{"formula": "rhombohedral Hf2TiS3Se3", "sg": "No. 146", "xc": "HSE06+D3", "cell volume (hexagonal axes, Z = 3) [Å³]": 620.3}
{"formula": "tetragonal MgAg2Cu", "sg": "No. 139", "xc": "HSE12s", "cell volume [Å³]": 132.9, "number of formula units Z": 2}
{"formula": "monoclinic Ba2FeO4", "sg": "No. 14", "xc": "r2SCAN", "cell volume [Å³]": 472.6, "number of atoms in the cell": 28, "volume per atom [Å³]": 16.88}
{"formula": "LiSrMnCl6", "sg": "C2", "xc": "r²SCAN+U+rVV10", "cell volume [Å³]": 436.3, "number of formula units Z": 2}
{"formula": "trigonal Hf3ZrSb2As2", "sg": "No. 164", "xc": "PET-OMAD-S (machine-learned potential)", "cell volume (16 atoms) [Å³]": 340.6, "volume per atom [Å³]": 21.29}
{"formula": "orthorhombic CuHgPtO4", "sg": "No. 74", "xc": "r2SCAN", "cell volume (28 atoms) [Å³]": 350.6}
{"formula": "Sb4Se3Te2S", "sg": "Pm", "xc": "LDA", "cell volume [Å³]": 270.4, "number of formula units Z": 1}
{"formula": "trigonal WHfZrO6", "sg": "No. 149", "xc": "rMS-RPBEl", "cell volume [Å³]": 107.9, "number of atoms in the cell": 9, "volume per atom [Å³]": 11.99}